Simulation summary

- NiPt(NH3)4(C2O4)2·4H2O [No. 23]: r2SCAN+U+rVV10 number of 5d electrons per platinum atom in filled states 8.6, occupied Pt 5d band center relative to the valence band maximum -0.89 eV, number of 2p electrons per carbon atom in filled states 1.9, occupied C 2p band center relative to the valence band maximum -6.80 eV, number of 2p electrons per oxygen atom in filled states 4.8, occupied O 2p band center relative to the valence band maximum -4.06 eV
- Rb2BeF4 [Pnma]: r2SCAN energy above the ground-state hull 0.0 meV/atom, E_coh 4.57 eV atom⁻¹, ρ 3.73 g/cm3
- Ga4AsP3 [P-43m]: HSE06 V/N 21.0 Å³/atom
- Mn2NiIn [No. 216]: r2SCAN ratio of absorption cross-section to particle volume for a small sphere suspended in water at wavelengths of 400 to 700 nm 13 μm²/μm³, ratio of absorption cross-section to particle volume for a small sphere suspended in water at wavelengths of 700 to 1350 nm 7.3 μm²/μm³
- ScFe2P2 [No. 139]: r2SCAN ratio of absorption cross-section to particle volume for a small sphere suspended in water at wavelengths of 400 to 700 nm 15 μm²/μm³, ratio of absorption cross-section to particle volume for a small sphere suspended in water at wavelengths of 700 to 1350 nm 7.4 μm²/μm³
- CaSc2HfS6 [No. 146]: r2SCAN (remark: signs depend on the cell's orientation) purely electronic Pockels coefficient r11 -0.89 pm/V, purely electronic Pockels coefficient r51 -0.71 pm/V, purely electronic Pockels coefficient r13 -0.72 pm/V, purely electronic Pockels coefficient r22 -0.18 pm/V, purely electronic Pockels coefficient r41 0.00 pm/V, purely electronic Pockels coefficient r33 -0.13 pm/V
- Sc3Sb2Se [No. 71], -1.2% uniaxial strain along [100]: r2SCAN lowest zone-center optical phonon frequency (negative if imaginary) 70.81 1/cm
- LaGeSbO6 [No. 149]: r2SCAN (remark: without LO-TO splitting) ω_max(Γ) 704 1/cm